Crystal; Space group; Case; Functional; Remark; Result; lab value
Sr2CaIrO6; I4/m; -; DFT-r2SCAN; -; "Ca NQCC (absolute value) 0.078 MHz; maximum calcium nuclear quadrupole resonance (NQR) frequency 0.017 MHz"; -
ordered Mg0.25Zn0.75Te; #215; -; r2SCAN+rVV10; -; formation energy -0.64 eV/atom; -
Nd2Zn5Sn; #63; (001) surface plane, Zn-terminated, with Zn and Nd beneath and, on the other side, NdZnSn-terminated, with Zn beneath; DFT-r2SCAN; -; "mean surface excess energy per unit area 1.24 J/m^2; mean direction-averaged surface stress (tensile positive) 0.9 N/m"; -
sodium iodide; #225; -; PBE+D3; -; "highest phonon frequency as q → 0 including the nonanalytic term 179 cm⁻¹; zone-centre longitudinal optic mode frequency 179 cm⁻¹"; zone-centre LO phonon = 21.8 meV (300 K)
orthorhombic perovskite NdScO3(100) on top of tetragonal AlInP2(112) [zincblende (110)]; -; -; r2SCAN+rVV10; -; "ideal work of separation (W_sep) 1.73 J/m^2; shortest nearest-neighbor distance across the interface 1.78 Å; interface dipole -1.21 eV"; -
ordered Cs0.5Rb1.5CuP; #6; -; r2SCAN+rVV10; -; "E_hull 5 meV per atom; cohesive energy 2.73 eV/atom; mass density 4.09 g/cm^3"; -
AgNi2GaF8; #65; neutral F vacancy (V_F) (3-fold site), 24-atom supercell; DFT-PBEsol; -; "total magnetic moment per cell 7 Bohr magnetons; max. atomic spin moment m_s 1.586 Bohr magnetons"; -
Sr4Mg3Ag2; #12; -; DFT-r2SCAN; -; "elastic stiffness C11 27.0 GPa; elastic stiffness C12 22.1 GPa; elastic stiffness C13 13.2 GPa; elastic stiffness C22 33.8 GPa; elastic stiffness C23 18.9 GPa; elastic stiffness C33 32.8 GPa"; -
LaRh2B2; #70; -; DFT-r2SCAN; -; "interband contribution to ε_2 at 3 eV 15; interband contribution to ε_2 at 5 eV 9.0"; -
Li8As2Po; Immm; -; DFT-HSE06; -; "calculated smallest direct band-gap energy E_g,dir 1.99 eV; calculated E_gap with SO coupling 1.46 eV; calculated direct gap E_g,dir with spin-orbit coupling included 1.99 eV"; -
1T-vanadium ditelluride; -; (0001)-plane biaxial strain: -1.5%; HSE06+D3(BJ); -; lowest ω_opt(Γ) (< 0 if imaginary) 103.4 cm⁻¹; -
Ba3AgZn2; P4/mmm; -; DFT-r2SCAN; -; "L* 75; a* coordinate in CIELAB color space -3; CIELAB b* (+ yellow, − blue) -8; chroma in the CIE L*a*b* colour space 8"; -
Ag2CuAsO4; #1; -; r2SCAN+SOC; -; "SOC-induced valence-band spin splitting 37 meV; magnitude of the conduction-band spin splitting 0.00 meV; conduction band spin splitting parameter α_c 0.12 eV Å"; -
Sr3Mg4In2; #12; -; DFT-r2SCAN; -; "unscreened Drude ħω_p 3.09 eV; smallest principal value of unscreened ħω_p 2.58 eV; lowest plasmon energy 10.32 eV; quasi-static Q_LSPR (−ε_1/ε_2) at 633 nm 0.84; solar absorptivity of the opaque material 36 %; light transmittance τ_v of a 10 nm layer 44 %"; -
CsNa2ScCl6; R3; -; DFT-HSE06; -; calculated lowest direct band-gap energy E_dir 5.763 eV; -
La4CoPt3; Pmm2; -; DFT-r2SCAN; -; "average La Bader charge 1.39 e; average Co Bader charge -0.99 e; average Pt Bader charge -1.52 e"; -
rhombohedral CuAlO2(01-12) on top of cubic PbTe(100); -; -; r2SCAN+rVV10; -; "ideal work of separation (W_sep) 0.503 J/m^2; shortest nearest-neighbor distance across the interface 2.72 Å; interface dipole -0.133 eV"; -
Si2Se; #63; -; DFT-r2SCAN; -; formation energy -0.20 eV/atom; -
SrCu2Al3; #63; -; DFT-r2SCAN; -; "Cu 3d PDOS per atom integrated over occupied states 9.7; centroid of the occupied Cu 3d PDOS (E_F = 0) -3.84 eV; Al 3p PDOS per atom integrated over occupied states 2.7; centroid of the occupied Al 3p PDOS (E_F = 0) -3.10 eV"; -
K2NaAgCl4; #74; -; r2SCAN+rVV10; -; "closest Ag–Cl contact distance 2.81 Å; closest Na–Cl contact distance 2.82 Å; closest K–Cl contact distance 3.05 Å"; -
RbNa2Ag3As2; R-3m; -; r2SCAN+rVV10; -; formation energy -0.38 eV/atom; -
anti-Ruddlesden-Popper Ba4Sb2O; -; -; r2SCAN+rVV10; has imaginary modes; "most negative phonon frequency -81 cm⁻¹; largest phonon frequency in the Brillouin zone 362 cm⁻¹; maximum ω_LO(Γ) 260 cm⁻¹"; -
Ag2InAs; #4; -; r2SCAN+rVV10; -; magnetic moment per atom 0.00 μ_B/atom; -
tetragonal yttrium niobate; #88; (101) surface plane, YO-terminated, with O, O, Nb, O, O, Nb, O, O, YO and O beneath, from the bulk band edges; DFT-HSE06; -; VBM depth below vacuum 6.51 eV; -